Task: estimate the r²SCAN + SOC result for mobile electrons in orthorhombic Ag2S [Cmcm].
Answer: maximum PF/τ at 300 K 9.8 ×10¹⁰ W/(m K² s), maximum PF/τ at 600 K 35 ×10¹⁰ W/(m K² s) and maximum PF/τ at 900 K 68 ×10¹⁰ W/(m K² s)

Q: What does r²SCAN + SOC give for mobile electrons in tetragonal InF [P4/nmm] (remark: The undoped crystal's own electrons and holes change the coefficient by 10 μV/K or more up to 10²⁰ per cm³ at 300 K, up to 10²¹ at 600 K and up to 10²¹ at 900 K, and the second set's often at heavier doping and lower temperature too. Those values hang on the overlap, and on giving electrons and holes the same relaxation time. r2SCAN can close a real gap. HSE06 gives these bands no gap)?
A: The maximum PF/τ at 300 K is 1.0 ×10¹⁰ W/(m K² s), the maximum PF/τ at 600 K is 4.2 ×10¹⁰ W/(m K² s) and the maximum PF/τ at 900 K is 10 ×10¹⁰ W/(m K² s).

Q: What does HSE06 + SOC give for electrons in Ba2In2O5 [Ima2]?
A: The maximum PF/τ at 300 K is 2.2 ×10¹⁰ W/(m K² s), the maximum PF/τ at 600 K is 6.1 ×10¹⁰ W/(m K² s) and the maximum PF/τ at 900 K is 11 ×10¹⁰ W/(m K² s).

Task: estimate the HSE06 result for positive charge carriers (holes) in hexagonal PdSmAs [P63mc].
Answer: maximum PF/τ at 300 K 2.7 ×10¹⁰ W/(m K² s), maximum PF/τ at 600 K 6.7 ×10¹⁰ W/(m K² s) and maximum PF/τ at 900 K 11 ×10¹⁰ W/(m K² s)

Task: estimate the r²SCAN + SOC result for holes in IrBiAs [P21/c] (remark: The undoped crystal's own electrons and holes change the coefficient by 10 μV/K or more up to 10¹⁸ per cm³ at 300 K, up to 10²⁰ at 600 K and up to 10²⁰ at 900 K, and the second set's often at heavier doping and lower temperature too. Those values hang on the gap, and on giving electrons and holes the same relaxation time. r2SCAN usually makes a gap too narrow. HSE06 gives these bands a gap of 0.35 eV).
Answer: maximum PF/τ at 300 K with a Seebeck coefficient of at least 100 μV/K in magnitude 12 ×10¹⁰ W/(m K² s)

Task: estimate the HSE06 + SOC result for mobile electrons in orthorhombic AlGaZnO4 [Imma].
Answer: maximum PF/τ at 300 K 2.4 ×10¹⁰ W/(m K² s), maximum PF/τ at 600 K 6.5 ×10¹⁰ W/(m K² s) and maximum PF/τ at 900 K 12 ×10¹⁰ W/(m K² s)

Q: What does HSE06 + SOC give for positive charge carriers (holes) in cubic ZrOS?
A: The maximum PF/τ at 300 K with a Seebeck coefficient of at least 100 μV/K in magnitude is 7.7 ×10¹⁰ W/(m K² s).

Task: estimate the HSE06 + SOC result for holes in Ag2CdGeTe2Se2 [C2].
Answer: maximum PF/τ at 300 K with a Seebeck coefficient of at least 100 μV/K in magnitude 5.7 ×10¹⁰ W/(m K² s) and maximum PF/τ at 600 K with a Seebeck coefficient of at least 100 μV/K in magnitude 28 ×10¹⁰ W/(m K² s)